BaSrAl2Ga2O8 in P-3 by DFT (PBEsol) (remark: doubtful: the cell and its end members may not have kept one structure) → energy of mixing ΔE_mix (reference states: BaSrAl4O8 and BaSrGa4O8, both in space group P-31m) 0.619 meV per atom